Calculated properties

C₁₄H₁₈N₂O₄S [P1̄]
functional: r2SCAN+rVV10
effective electron mass at 6° to the a* axis: 3.6 m0
electron effective mass along an axis tilted 5 degrees from [011]: 6.7 m0
electron effective mass along an axis tilted 16 degrees from [011̄]: 8.2 m0

KTlSiTe2S [C2/m]
functional: r2SCAN+rVV10
me* (8° from [100]): 0.45 m0
effective electron mass at 8° to the ab-plane normal: 1.8 m0
electron effective mass along the b axis: 2.9 m0